DFT results

When Ca2MgO2I2 (space group C2/m) is calculated with SevenNet-0 (machine-learned potential), the unit cell volume (Z = 2) is 330.8 Å³.

When Si2GeO6 (space group C222) is calculated with SevenNet-0+D3(BJ) (machine-learned potential), the unit cell volume is 264.5 Å³ and the number of atoms in the cell is 18.

When Ta2Tl (space group I4/mmm) is calculated with optB88-vdW, the unit cell volume (Z = 2) is 119.1 Å³.

We ran HSE06+D3 on ZnS₂C₂O₆F₆ (space group R3̄) and found that its unit cell volume (hexagonal axes) is 661.3 Å³, its number of atoms in the cell is 51 and its volume per atom is 12.97 Å³.